Computed values

formula; symmetry; theory; result
hafnium germanate; I41/amd, tetragonal; r2SCAN; "conventional cell volume 276.5 Å³; number of atoms in the cell 24"
beta-MoB2; R-3m; PBEsol; conventional cell volume (hexagonal axes, Z = 6) 162.1 Å³
Ni2 Sb1 Te1; P-3m1, trigonal; r2SCAN; conventional cell volume (32 atoms) 606.7 Å³
Mg2B; P-3m1; r2SCAN; "conventional cell volume 94.99 Å³; number of formula units Z 2"
Ba2 S3 Sr1; P-3m1, trigonal; AM05; "conventional cell volume (Z = 1) 184.2 Å³; volume per atom 30.70 Å³"
CaMgScIn; F-43m; PET-OMAD-S (machine-learned potential); conventional cell volume (Z = 4) 392.7 Å³
Mn1 Mo1 V1 W1; P42/mmc, tetragonal; SevenNet-l3i5 (machine-learned potential); "conventional cell volume (8 atoms) 111.1 Å³; volume per atom 13.89 Å³"
AgSbSe2; P3m1; PBEsol; "conventional cell volume 115.3 Å³; number of atoms in the cell 4"
Cl2 O2 Pb2 Sr1; C2/m, monoclinic; rVV10; conventional cell volume (Z = 2) 342.7 Å³
Ag8 Al1; C2/m, monoclinic; TM; conventional cell volume (Z = 2) 298.6 Å³
Cr8Co; I4/mmm; r2SCAN; "conventional cell volume (18 atoms) 202.9 Å³; volume per atom 11.27 Å³"
Ag1 Ba1 Bi1 Se3; P21/m, monoclinic; PBEsol; "conventional cell volume 336.5 Å³; number of formula units Z 2"
Ag2 Cs2 Te4 Zr1; C222, orthorhombic; HSE06; "conventional cell volume 685.6 Å³; number of atoms in the cell 18"
In2 Pd1 Pt3 Te6; P-3m1, trigonal; r²SCAN+rVV10; "conventional cell volume 294.8 Å³; number of formula units Z 1"
Ag1 Ba2 Ca1 Sr1; P4/mmm, tetragonal; r2SCAN; conventional cell volume (Z = 1) 258.7 Å³
Mn5O8; R-3m; r²SCAN+U; "conventional cell volume (hexagonal axes) 463.7 Å³; number of formula units Z 3"
Zn3WN4; I-42m; PET-OMat-S (machine-learned potential); "conventional cell volume 201.0 Å³; number of formula units Z 2"
tetragonal γ-lithium aluminum oxide; -; rigid-ion Morse (force field); "conventional cell volume 160.3 Å³; number of atoms in the cell 16"
LaRu3Si2; Cccm; r2SCAN; "conventional cell volume 396.5 Å³; number of atoms in the cell 24"
Hf2 O6 Ti1; C222, orthorhombic; PBEsol; "conventional cell volume 408.3 Å³; number of formula units Z 2"
Ta2 W1; P-3m1, trigonal; LDA; conventional cell volume (3 atoms) 49.47 Å³
Cd1 Cu1 Pt2 Sc4; C2/m, monoclinic; HSE06; conventional cell volume (16 atoms) 295.3 Å³
In1 Pb2 Sn2; I4/mmm, tetragonal; r²SCAN+rVV10; conventional cell volume (10 atoms) 281.9 Å³
K1 P3 Rb1; Fmmm, orthorhombic; r2SCAN; conventional cell volume (Z = 8) 1224 Å³
LaBiAl2O6; R3; SevenNet-l3i5 (machine-learned potential); "conventional cell volume (hexagonal axes) 336.2 Å³; number of formula units Z 3"
Ca3MgPd2Cd4; P4/mbm; r2SCAN; "conventional cell volume 460.4 Å³; number of atoms in the cell 20"
Mn4 Na3 O8; C2/m, monoclinic; PBE; "conventional cell volume (30 atoms) 334.2 Å³; volume per atom 11.14 Å³"
Ir1 Li1 Te2; R-3m, rhombohedral; BEEF-vdW; "conventional cell volume (hexagonal axes) 283.4 Å³; number of atoms in the cell 12"
C8 Ti9; R-3, rhombohedral; r2SCAN; "conventional cell volume (hexagonal axes, 51 atoms) 549.8 Å³; volume per atom 10.78 Å³"
Bi2 S5; P-1, triclinic; r²SCAN+rVV10; "conventional cell volume 1784 Å³; number of atoms in the cell 70"
Cd3 Hg2 S1 Te4; Cm, monoclinic; Stillinger-Weber (force field); "conventional cell volume 636.6 Å³; number of formula units Z 2; volume per atom 31.83 Å³"
Be1 Cu1 Tb1; Imma, orthorhombic; r2SCAN; "conventional cell volume (Z = 4) 191.2 Å³; volume per atom 15.93 Å³"